Simulation summary

r²SCAN+rVV10 predicts that GaSiO₃ in #1 has a volume of the conventional unit cell of 288.8 Å³, a number of atoms in the cell of 20 and a volume per atom of 14.44 Å³. r²SCAN predicts that Ca2CuGa3 in Cm has a volume of the conventional unit cell (12 atoms) of 242.5 Å³. GGA-PBE gives KNi₂P₄ in #70 a volume of the conventional unit cell (56 atoms) of 955.4 Å³. DFT-LDA gives MgZrF₆ in #123 a volume of the conventional unit cell (8 atoms) of 128.9 Å³. r²SCAN+rVV10 predicts that MgZrI₆ in #163 has a volume of the unit cell of 607.2 Å³ and a number of atoms in the cell of 16. PET-MAD-S 1.6 (machine-learned potential) gives Tl₁₆AlGa in #12 a volume of the conventional unit cell (36 atoms) of 1057 Å³. GGA-PBEsol predicts that In₃Ga₂ScN₆ in #25 has a unit cell volume (12 atoms) of 165.1 Å³. GGA-PBEsol gives Mn2AlGe in I4mm a unit cell volume of 105.4 Å³ and a number of atoms in the cell of 8. PET-OMAD-S (machine-learned potential) predicts that MnP-type RuP has a cell volume (8 atoms) of 104.9 Å³ and a volume per atom of 13.11 Å³. GGA-PBE predicts that cubic BaPbO3 in Pm-3m has a conventional cell volume (Z = 1) of 85.03 Å³. HSE gives Li₆C₃Br₂ in #14 a unit cell volume (22 atoms) of 309.8 Å³ and a volume per atom of 14.08 Å³. rigid-ion Morse (force field) gives A-type Gd₂O₃ a cell volume of 74.34 Å³ and a number of formula units Z of 1. r²SCAN+rVV10 predicts that Cs₂TeI₄Br₂ in #139 has a volume of the unit cell (Z = 2) of 748.6 Å³. r²SCAN predicts that Li₅Ni₂Fe₅O₁₂ in #5 has a unit cell volume (48 atoms) of 425.8 Å³. r²SCAN gives pseudowollastonite-type SrGeO₃ a volume of the conventional unit cell (60 atoms) of 958.8 Å³. r²SCAN+rVV10 gives Pm₆HgS₄ in #63 a conventional cell volume of 1114 Å³ and a number of atoms in the cell of 44. r²SCAN predicts that K₂NiO₂ in #139 has a volume of the unit cell of 196.4 Å³ and a number of formula units Z of 2. PET-OMAD-S (machine-learned potential) gives CdCu₄S₅ in #160 a unit cell volume (hexagonal axes) of 545.0 Å³ and a number of atoms in the cell of 30. r²SCAN gives LaMg2H7 in P41212 a conventional cell volume of 422.4 Å³ and a number of formula units Z of 4. r²SCAN+rVV10 predicts that Hf₂ZrRu₃Fe₃Si₃ in #44 has a unit-cell volume (24 atoms) of 326.6 Å³ and a volume per atom of 13.61 Å³. r²SCAN gives FeCo₂SnN in #123 a volume of the conventional unit cell of 57.30 Å³ and a number of atoms in the cell of 5. r²SCAN predicts that NbVB₄ in #191 has a volume of the unit cell of 51.00 Å³, a number of formula units Z of 1 and a volume per atom of 8.500 Å³. r²SCAN gives CdPb in #123 a unit cell volume (Z = 1) of 53.80 Å³. r²SCAN gives TiPtCo₂Si₄ in #6 a volume of the unit cell of 107.6 Å³ and a number of formula units Z of 1. MACE-MPA-0 (machine-learned potential) predicts that SnGeCSi₂ in #8 has a volume of the conventional unit cell (20 atoms) of 368.7 Å³. SCAN gives BaLa2In2S7 in Pbam a unit cell volume of 594.2 Å³ and a number of atoms in the cell of 24. r²SCAN+rVV10 predicts that zinc blende BP in #216 has a unit cell volume of 93.04 Å³ and a number of atoms in the cell of 8. r²SCAN gives ScNiGa₂ in #63 a cell volume V of 244.6 Å³, a number of atoms in the cell of 16 and a volume per atom of 15.29 Å³. r²SCAN gives Zr2PdAl2 in P4/mbm a volume of the conventional unit cell (10 atoms) of 184.5 Å³. MACE-MPA-0 (machine-learned potential) gives YMnFeGe₂ in #119 a cell volume (Z = 2) of 165.8 Å³. r²SCAN predicts that KPt₆Si₄ in #191 has a cell volume of 201.9 Å³, a number of atoms in the cell of 11 and a volume per atom of 18.35 Å³. r²SCAN gives Sn₄P₃ in #166 a unit cell volume (hexagonal axes) of 489.7 Å³ and a number of formula units Z of 3.